r2SCAN meta-GGA run on HfNi2Si2 in I4/mmm, no. 139 finished: unit cell volume = 133.1 Å³, number of formula units Z = 2
DFT (PBEsol) run on NiMg in Pm-3m, no. 221 finished: unit cell volume (Z = 1) = 27.20 Å³
SevenNet-l3i5 (machine-learned potential) run on VFeCoAl in F-43m, no. 216 finished: unit cell volume = 188.8 Å³, number of atoms in the cell = 16
r2SCAN meta-GGA run on CaZn2Si2 in I4/mmm, no. 139 finished: unit cell volume (Z = 2) = 178.8 Å³, volume per atom = 17.88 Å³
PW91 run on In2B3PSb4 in R3m, no. 160 finished: unit cell volume (hexagonal axes, 30 atoms) = 684.5 Å³
WC run on CdZn3Se4 in P3m1, no. 156 finished: unit cell volume = 189.9 Å³, number of formula units Z = 1
HSE06 hybrid DFT run on Au3Zn in P6_3/mmc, no. 194 finished: unit cell volume = 134.2 Å³, number of formula units Z = 2
r²SCAN+rVV10 run on AgAlSnTe4 in I-4, no. 82 finished: unit cell volume (Z = 2) = 460.7 Å³, volume per atom = 32.91 Å³
DFT (PBEsol) run on Zr6CN5 in C2/m, no. 12 finished: unit cell volume (Z = 2) = 287.3 Å³
r2SCAN meta-GGA run on Cu2MnGeS4 in I-42m, no. 121 finished: unit cell volume = 303.8 Å³, number of formula units Z = 2
r2SCAN meta-GGA run on PtRu2NiGe4 in Pm, no. 6 finished: unit cell volume = 119.2 Å³, number of formula units Z = 1
r²SCAN+rVV10 run on AlSb in Pnnm, no. 58 finished: unit cell volume = 238.7 Å³, number of atoms in the cell = 8
DFT (PBEsol) run on BiTaO4 in I41/amd finished: unit cell volume = 375.0 Å³, number of atoms in the cell = 24, volume per atom = 15.63 Å³
r2SCAN meta-GGA run on Y6PtP2Se3 in C2/m, no. 12 finished: unit cell volume (24 atoms) = 572.2 Å³, volume per atom = 23.84 Å³
MACE-MPA-0+D3(BJ) (machine-learned potential) run on Se in R-3m finished: unit cell volume (hexagonal axes, 6 atoms) = 147.5 Å³
DFT (PBEsol) run on cuprite-type Ag2O finished: unit cell volume (Z = 2) = 104.9 Å³, volume per atom = 17.48 Å³
DFT (PBEsol) run on PtAuCuIn in F222, no. 22 finished: unit cell volume (Z = 4) = 252.1 Å³, volume per atom = 15.76 Å³
PET-OMat-S (machine-learned potential) run on CoAu3Sn4 in P-3m1, no. 164 finished: unit cell volume = 174.1 Å³, number of atoms in the cell = 8
r2SCAN meta-GGA run on KLaHf2O6 in R3, no. 146 finished: unit cell volume (hexagonal axes) = 412.8 Å³, number of formula units Z = 3
DFT (PBEsol) run on RbCuH2 in Fd-3m, no. 227 finished: unit cell volume (Z = 8) = 459.8 Å³
r2SCAN meta-GGA run on BaAc2Th2O8 in R-3m, no. 166 finished: unit cell volume (hexagonal axes) = 667.7 Å³, number of formula units Z = 3, volume per atom = 17.12 Å³
HISS run on Ag9Cu in P2/m, no. 10 finished: unit cell volume = 172.1 Å³, number of formula units Z = 1
r2SCAN meta-GGA run on PbSnO4 in Pbcn, no. 60 finished: unit cell volume (24 atoms) = 310.8 Å³
PET-OMat-S (machine-learned potential) run on ZrMn2 Laves phase finished: unit cell volume (12 atoms) = 172.3 Å³
PET-OMAD-S (machine-learned potential) run on TiPdGe2 in Pmn2_1, no. 31 finished: unit cell volume = 124.8 Å³, number of formula units Z = 2
r2SCAN meta-GGA run on SrCaTi2O6 in P4mm, no. 99 finished: unit cell volume = 117.6 Å³, number of formula units Z = 1, volume per atom = 11.76 Å³
r²SCAN+rVV10 run on Al2Si2O5(OH)4 in Cc, no. 9 finished: unit cell volume = 650.1 Å³, number of formula units Z = 4, volume per atom = 9.560 Å³
r2SCAN meta-GGA run on Cs3K2YF9 in P-3m1, no. 164 finished: unit cell volume = 329.4 Å³, number of formula units Z = 1
r2SCAN meta-GGA run on Sr2CuIO6 in I4/m, no. 87 finished: unit cell volume (Z = 2) = 257.2 Å³
GFN1-xTB (tight binding) run on Sn5Ge2Si3 in R3m, no. 160 finished: unit cell volume (hexagonal axes) = 827.5 Å³, number of formula units Z = 3
DFT (PBEsol) run on BaMo2O4 in I4_1/amd, no. 141 finished: unit cell volume = 380.6 Å³, number of atoms in the cell = 28
DFT (PBE) run on zincblende ZnTe finished: unit cell volume = 236.0 Å³, number of atoms in the cell = 8